DFT results

Task: estimate the r2SCAN result for melt-quenched amorphous tantalum-titanium-boron (49 at.% Ta, 34 at.% Ti and 17 at.% B) (remark: a learned potential made the glass; this method failed its lab check).
Answer: total thermal conductivity at 300 K 4.75 W/(m K), electronic thermal conductivity at 300 K 4.31 W/(m K) and vibrational thermal conductivity at 300 K 0.44 W/(m K)

Task: estimate the r2SCAN result for melt-quenched amorphous tungsten-aluminum-silicon (65 at.% W, 6 at.% Al and 29 at.% Si) (remark: a learned potential made the glass; some cells are partly ordered; this method failed its lab check).
Answer: total thermal conductivity at 300 K 4.43 W/(m K), electronic thermal conductivity at 300 K 3.96 W/(m K) and vibrational thermal conductivity at 300 K 0.48 W/(m K)